formula  symmetry  functional  remark  result
Rh2Sn2Ti  Pmmn, No. 59  DFT (r2SCAN)  -  plasma frequency 2.74 eV; Fermi-surface rms average of vF 3.69 ×10⁵ m/s; λ × ρ0 26.4 ×10⁻¹⁶ Ω m²; smallest principal plasma frequency 1.31 eV; maximum plasma frequency 3.25 eV; product of bulk resistivity and mean free path (ρ0λ) along the optimal axis 18.9 ×10⁻¹⁶ Ω m²
amorphous Hf22.6Si9.1Al2O66.3  -  r²SCAN+rVV10  a learned potential made the glass  average Born effective charge of Al 2.99 e; average Born effective charge of Hf 4.84 e; average Born effective charge of O -2.22 e; average Born effective charge of Si 3.49 e